DFT results

SrMgTe2 in R-3m, #166 by r2SCAN+rVV10 (remark: without LO-TO splitting) => highest phonon wavenumber at q = 0 (without LO–TO splitting) 220 cm⁻¹
Sb5Se4 in I4/m by PET-OMAD-S (machine-learned potential) (remark: without LO-TO splitting) => highest phonon wavenumber at q = 0 (without LO–TO splitting) 215 cm⁻¹
Mg2C in Fm-3m, #225, (001) in-plane biaxial strain of +3%, no out-of-plane cell relaxation by hybrid DFT (HSE06) (remark: without LO-TO splitting) => highest phonon wavenumber at q = 0 (without LO–TO splitting) 386 cm⁻¹
Zr3Cu2 in I4/mmm, #139 by SevenNet-l3i5 (machine-learned potential) (remark: without LO-TO splitting) => highest phonon wavenumber at q = 0 (without LO–TO splitting) 222 cm⁻¹
ordered KGaI0.5Br2.5 in P1, #1 by DFT (r2SCAN) (remark: without LO-TO splitting) => highest phonon wavenumber at q = 0 (without LO–TO splitting) 230 cm⁻¹
Nb2AuC in R3m, #160 by DFT (PBEsol) (remark: without LO-TO splitting) => highest phonon wavenumber at q = 0 (without LO–TO splitting) 667 cm⁻¹
NaSrGaF6 in P312, #149 by DFT (PBEsol) (remark: without LO-TO splitting) => highest phonon wavenumber at q = 0 (without LO–TO splitting) 519 cm⁻¹
CaAg2Sn3 in P6/mmm, #191 by BLYP (remark: without LO-TO splitting) => highest phonon wavenumber at q = 0 (without LO–TO splitting) 140 cm⁻¹
Cu2MoO4 in Fddd by DFT (r2SCAN) (remark: without LO-TO splitting) => highest phonon wavenumber at q = 0 (without LO–TO splitting) 925 cm⁻¹
CdZn2S2Te in Imm2, #44 by PET-MAD-S 1.6 (machine-learned potential) (remark: without LO-TO splitting) => highest phonon wavenumber at q = 0 (without LO–TO splitting) 296 cm⁻¹
Ga7P6Sb in R3m, on the lattice of In7P6Sb by DFT (r2SCAN) (remark: without LO-TO splitting) => highest phonon wavenumber at q = 0 (without LO–TO splitting) 296 cm⁻¹
MgPbSe2 in R3m, #160 by MACE-MPA-0 (machine-learned potential) (remark: without LO-TO splitting) => highest phonon wavenumber at q = 0 (without LO–TO splitting) 222 cm⁻¹